First-principles data

DFT-r2SCAN gives AgGaCr₄S₈ (F4̄3m) (T = 600 K) a median mean free path Λ of thermal energy carriers of 81 nm, a thermal-conductivity-weighted median phonon group velocity of 2.8 km s⁻¹ and a median lifetime of the phonons responsible for heat conduction of 30 ps.

DFT-r2SCAN gives Al₄B₆O₁₅ (R3) (T = 300 K) a median mean free path Λ of thermal energy carriers of 78 nm, a thermal-conductivity-weighted median phonon group velocity of 4.8 km s⁻¹ and a median lifetime of the phonons responsible for heat conduction of 14 ps.